Compound, Symmetry, System, Method, Inelastic lifetime τ of 2 eV electrons in the G0W0 approximation [fs], Inelastic mean free path (IMFP) of 2 eV electrons from G₀W₀ [nm], G0W0 hole lifetime at 2 eV [fs], "Hole λ_inel (2 eV, G₀W₀) [nm]", Inelastic mean free path (IMFP) of 5 eV electrons from G₀W₀ [nm]
HgTiS2, P63/mmc, start: r²SCAN, G0W0@r2SCAN, 2.6, 0.5, 6.1, 2.9, 1.5